Simulation summary

PET-MAD-S 1.6 (machine-learned potential) gives AlGaAs$_2$ (No. 1) a volume of the conventional unit cell of 366.4 Å³ and a number of formula units Z of 4.